r2SCAN meta-GGA gives rhombohedral SrLa2Ir (R3m, #160) a η_Q(Sr) of 0.00.